DFT results

Formula  Symmetry  Functional  Re εr at 633 nm wavelength  Imaginary permittivity ε″ at 633 nm
Ag4Zn  I4/m  r2SCAN meta-GGA  -18  1.7
potassium silver fluoride (K3Ag2F7)  Ccce  r2SCAN meta-GGA  -1.1  0.48
intermetallic Sc3Ni2Ga  P4/mmm  r2SCAN meta-GGA  2.1  13
intermetallic Hf3PtCu2Zn3  P-62m  r2SCAN meta-GGA  9.8  27
Cu2AuAsSe4  I-42m  r2SCAN meta-GGA  11  8.1
hafnium rhodium boride (Hf2Rh6B)  Fm-3m  r2SCAN meta-GGA  10  21
intermetallic La4Pt2Ga5  P2/m  r2SCAN meta-GGA  -7.3  16
TaPd2Pt5  I4/mmm  r2SCAN meta-GGA  -9.1  27
LaAg2Zn9  R-3m  r2SCAN meta-GGA  -7.8  39
TaNi3S4  P-43m  r2SCAN meta-GGA  2.8  3.2
yttrium ruthenium phosphide (YRuP)  Pnma  r2SCAN meta-GGA  5.3  14
YbOsO3  Cmcm  r2SCAN meta-GGA  4.3  3.9
barium lanthanum bismuth oxide (Ba3LaBi2O9)  P-3m1  r2SCAN meta-GGA  4.7  1.5
D022 CrNi3  -  r2SCAN meta-GGA  -5.0  36
intermetallic Mg6NbGa12  R-3  r2SCAN meta-GGA  -27  35
ruthenium boride (RuB)  I41md  r2SCAN meta-GGA  14  18